Simulation summary

* ZnS (P63mc, no. 186): PBEsol volume of the conventional unit cell (32 atoms) 613.2 Å³
* Ga3PSb2 (Imm2, no. 44): PBEsol volume of the conventional unit cell (Z = 2) 304.9 Å³, volume per atom 25.41 Å³
* AlHf4N3 (P63/mmc): r2SCAN volume of the conventional unit cell (16 atoms) 217.8 Å³
* Ti2NiS4 (C2/m, no. 12): r2SCAN volume of the conventional unit cell (Z = 2) 227.9 Å³
* PtLa (Cmcm, no. 63): PET-OMATPES (a learned potential that was trained on r2SCAN), at its own relaxed structure and not DFT's volume of the conventional unit cell 202.3 Å³, number of formula units Z 4
* Y6C2PS3 (C2/m): r2SCAN+SOC volume of the conventional unit cell 481.7 Å³, number of atoms in the cell 24, volume per atom 20.07 Å³
* ordered Sn0.2Si0.3Ge0.5 (R3m, no. 160): PBEsol volume of the conventional unit cell (hexagonal axes) 721.3 Å³, number of atoms in the cell 30
* Ti5Sb3N (P63/mcm): r2SCAN volume of the conventional unit cell (18 atoms) 301.1 Å³, volume per atom 16.73 Å³
* NiRh2S4 (Fd-3m): PBE volume of the conventional unit cell 919.5 Å³, number of formula units Z 8, volume per atom 16.42 Å³
* AlIn5As2Sb4 (P3m1, no. 156): MACE-MPA-0 (machine-learned potential) volume of the conventional unit cell (Z = 1) 392.8 Å³
* CoTe6Br3 (R-3c, no. 167): PBE volume of the conventional unit cell (hexagonal axes, 60 atoms) 2075 Å³
* NaSi3BO8 (P-1, no. 2): optB86b-vdW volume of the conventional unit cell (Z = 2) 296.9 Å³